{"compound": "NpLaSr2O6", "space_group": "P2_1/c", "method": "r²SCAN shifted to the HSE06 gap", "photon energy at which the direct absorption coefficient reaches 1 μm⁻¹ [eV]": 4.18, "theoretical offset of the absorption onset above the band gap [eV]": 0.96, "photon energy at which the direct absorption coefficient reaches 10 μm⁻¹ [eV]": 5.70, "α_dir(589 nm) [per μm]": 0.00, "ideal solar conversion efficiency of a 0.5 micron thick PV cell without phonon-assisted absorption [%]": 0.4}
{"compound": "GaSm3O6", "space_group": "Cmc2_1", "method": "r²SCAN shifted to the HSE06 gap", "remark": "4f levels left out", "photon energy at which the direct absorption coefficient reaches 1 μm⁻¹ [eV]": 5.56, "theoretical offset of the absorption onset above the band gap [eV]": 0.24, "photon energy at which the direct absorption coefficient reaches 10 μm⁻¹ [eV]": 6.12, "α_dir(589 nm) [per μm]": 0.00, "ideal solar conversion efficiency of a 0.5 micron thick PV cell without phonon-assisted absorption [%]": 0.0}
{"compound": "MgRb2HF3", "space_group": "Immm", "method": "r²SCAN shifted to the HSE06 gap", "photon energy at which the direct absorption coefficient reaches 1 μm⁻¹ [eV]": 6.75, "theoretical offset of the absorption onset above the band gap [eV]": 0.71, "photon energy at which the direct absorption coefficient reaches 10 μm⁻¹ [eV]": 7.32, "α_dir(589 nm) [per μm]": 0.00, "ideal solar conversion efficiency of a 0.5 micron thick PV cell without phonon-assisted absorption [%]": 0.0}
{"compound": "MnNa2Cl4", "space_group": "Pbam", "method": "r²SCAN+U shifted to the HSE06 gap", "photon energy at which the direct absorption coefficient reaches 1 μm⁻¹ [eV]": 5.88, "theoretical offset of the absorption onset above the band gap [eV]": 0.69, "photon energy at which the direct absorption coefficient reaches 10 μm⁻¹ [eV]": 6.69, "α_dir(589 nm) [per μm]": 0.00, "ideal solar conversion efficiency of a 0.5 micron thick PV cell without phonon-assisted absorption [%]": 0.0}
{"compound": "Cs3Cm(PO4)2", "space_group": "P-3m1", "method": "r²SCAN shifted to the HSE06 gap", "photon energy at which the direct absorption coefficient reaches 1 μm⁻¹ [eV]": 6.81, "theoretical offset of the absorption onset above the band gap [eV]": 0.68, "photon energy at which the direct absorption coefficient reaches 10 μm⁻¹ [eV]": 7.78, "α_dir(589 nm) [per μm]": 0.00, "ideal solar conversion efficiency of a 0.5 micron thick PV cell without phonon-assisted absorption [%]": 0.0}
{"compound": "W3HfTl2O12", "space_group": "R-3m", "method": "r²SCAN shifted to the HSE06 gap", "photon energy at which the direct absorption coefficient reaches 1 μm⁻¹ [eV]": 4.20, "theoretical offset of the absorption onset above the band gap [eV]": 0.19, "photon energy at which the direct absorption coefficient reaches 10 μm⁻¹ [eV]": 4.60, "α_dir(589 nm) [per μm]": 0.00, "ideal solar conversion efficiency of a 0.5 micron thick PV cell without phonon-assisted absorption [%]": 0.0}
{"compound": "(UO2)2(C2O4)(OH)2·2H2O", "space_group": "P-1", "method": "r²SCAN+rVV10 shifted to the HSE06 gap", "photon energy at which the direct absorption coefficient reaches 1 μm⁻¹ [eV]": 4.45, "theoretical offset of the absorption onset above the band gap [eV]": 0.20, "photon energy at which the direct absorption coefficient reaches 10 μm⁻¹ [eV]": 4.59, "α_dir(589 nm) [per μm]": 0.00, "ideal solar conversion efficiency of a 0.5 micron thick PV cell without phonon-assisted absorption [%]": 0.0}
{"compound": "ZnCd2AgF8", "space_group": "P-1", "method": "r²SCAN shifted to the HSE06 gap", "photon energy at which the direct absorption coefficient reaches 1 μm⁻¹ [eV]": 2.92, "theoretical offset of the absorption onset above the band gap [eV]": 0.05, "photon energy at which the direct absorption coefficient reaches 10 μm⁻¹ [eV]": 3.11, "α_dir(589 nm) [per μm]": 0.00, "ideal solar conversion efficiency of a 0.5 micron thick PV cell without phonon-assisted absorption [%]": 5.4}
{"compound": "PuLi2RbBr6", "space_group": "R3", "method": "r²SCAN+rVV10 shifted to the HSE06 gap", "photon energy at which the direct absorption coefficient reaches 1 μm⁻¹ [eV]": 4.98, "theoretical offset of the absorption onset above the band gap [eV]": 1.58, "photon energy at which the direct absorption coefficient reaches 10 μm⁻¹ [eV]": 6.00, "α_dir(589 nm) [per μm]": 0.00, "ideal solar conversion efficiency of a 0.5 micron thick PV cell without phonon-assisted absorption [%]": 0.3}
{"compound": "MoVKF6", "space_group": "P312", "method": "r²SCAN+U shifted to the HSE06 gap", "photon energy at which the direct absorption coefficient reaches 1 μm⁻¹ [eV]": 3.80, "theoretical offset of the absorption onset above the band gap [eV]": 0.28, "photon energy at which the direct absorption coefficient reaches 10 μm⁻¹ [eV]": 3.85, "α_dir(589 nm) [per μm]": 0.00, "ideal solar conversion efficiency of a 0.5 micron thick PV cell without phonon-assisted absorption [%]": 0.3}
{"compound": "TlAcB2O6", "space_group": "C2/c", "method": "r²SCAN shifted to the HSE06 gap", "photon energy at which the direct absorption coefficient reaches 1 μm⁻¹ [eV]": 3.36, "theoretical offset of the absorption onset above the band gap [eV]": 0.72, "photon energy at which the direct absorption coefficient reaches 10 μm⁻¹ [eV]": 4.00, "α_dir(589 nm) [per μm]": 0.00, "ideal solar conversion efficiency of a 0.5 micron thick PV cell without phonon-assisted absorption [%]": 1.7}
{"compound": "KCaPS4", "space_group": "P21/m", "method": "r²SCAN+rVV10 shifted to the HSE06 gap", "photon energy at which the direct absorption coefficient reaches 1 μm⁻¹ [eV]": 4.17, "theoretical offset of the absorption onset above the band gap [eV]": 0.43, "photon energy at which the direct absorption coefficient reaches 10 μm⁻¹ [eV]": 4.66, "α_dir(589 nm) [per μm]": 0.00, "ideal solar conversion efficiency of a 0.5 micron thick PV cell without phonon-assisted absorption [%]": 0.0}